Simulation summary

| crystal | symmetry | method | result |
|---|---|---|---|
| TiGe | P63/mmc | SevenNet-0 (machine-learned potential) | volume of the conventional unit cell (Z = 2) 89.15 Å³; volume per atom 22.29 Å³ |
| SOF2 | Pmn21 | r2SCAN+rVV10 | volume of the conventional unit cell 122.9 Å³; number of formula units Z 2 |
| Ta3MoSi4 | Pm | DFT (PBE) | volume of the conventional unit cell 121.6 Å³; number of formula units Z 1 |
| MnPtAu₆ | C2/m | DFT (r2SCAN) | volume of the conventional unit cell 270.7 Å³; number of atoms in the cell 16 |
| Ta3Ru2Ti | P4/mmm | DFT (PBEsol) | volume of the conventional unit cell (6 atoms) 95.16 Å³ |
| Bi24V2O41 | P222 | DFT (r2SCAN) | volume of the conventional unit cell (67 atoms) 1088 Å³; volume per atom 16.24 Å³ |
| Ba2Cu2STeSe | Cm | DFT (PBEsol) | volume of the conventional unit cell 348.6 Å³; number of formula units Z 2; volume per atom 24.90 Å³ |
| RbAs | P2₁2₁2₁ | r2SCAN+rVV10 | volume of the conventional unit cell (16 atoms) 540.6 Å³ |